1. Cd2Hg2ZnS5 in Cm: revPBE0 unit cell volume 497.8 Å³, number of formula units Z 2
2. zinc silicate in Pbam: PBEsol volume of the unit cell 128.2 Å³, number of formula units Z 2, volume per atom 9.158 Å³
3. Sc2Te2Se in R-3m: r²SCAN+rVV10 volume of the conventional unit cell (hexagonal axes, 15 atoms) 411.9 Å³, volume per atom 27.46 Å³
4. Co3N in P6322: r²SCAN cell volume V (Z = 2) 77.36 Å³
5. LaIrZn in P-6m2: LAK unit-cell volume 69.33 Å³, number of atoms in the cell 3
6. Pt6Zn8Al in R-3: r²SCAN unit cell volume (hexagonal axes) 720.9 Å³, number of atoms in the cell 45
7. zinc-blende cadmium selenide in F-43m: Stillinger-Weber (force field) unit cell volume 221.4 Å³, number of formula units Z 4
8. K2In2SiGe3O12 in P1: PBEsol cell volume 263.0 Å³, number of formula units Z 1
9. TaMnPtRh in I-4m2: PET-OMat-S (machine-learned potential) unit-cell volume (Z = 2) 120.1 Å³
10. ditungsten trioxide in P6_3/mmc: vdW-DF-cx volume of the unit cell 113.6 Å³, number of formula units Z 2
11. Sr2LaNbO6 in R-3: PBEsol unit cell volume (hexagonal axes, 30 atoms) 449.3 Å³
12. bismuth trichloride in P-3: HSE06+D3 volume of the conventional unit cell 209.5 Å³, number of formula units Z 2
13. Cd4SrO5 in I4/m: PBEsol volume of the unit cell (Z = 2) 271.8 Å³
14. Na2ZnGe2Se6 in I4/mcm: r²SCAN+D4 volume of the conventional unit cell (44 atoms) 1132 Å³
15. Ca2SiO4 in P-3m1: PBEsol conventional cell volume (14 atoms) 179.9 Å³
16. half-Heusler YNiSb: PBE cell volume V 257.7 Å³, number of atoms in the cell 12